Co2MnRe in No. 63
functional: r²SCAN
total spin moment: 7.13 μB per formula unit

L12 MnNi3 in No. 221
functional: GGA-PBE
total spin moment: 4.71 μB per formula unit

Ir5Ta3 in No. 65
functional: GGA-PBE
total spin moment: 0.00 μB per formula unit

GaNdSb2 in No. 122
functional: r2SCAN+rVV10
remark: 4f moments left out
total spin moment: 0.00 μB per formula unit

I2Te in No. 12
functional: r2SCAN+rVV10
total spin moment: 0.00 μB per formula unit

AsISe in No. 186
functional: vdW-DF3-opt2
total spin moment: 0.00 μB per formula unit

Ba2MoNiSe6 in No. 225
functional: GGA-PBEsol
remark: another spin order may be lower
total spin moment: 0.74 μB per formula unit

HfMnSb2 in No. 164
functional: r2SCAN-L
total spin moment: 3.58 μB per formula unit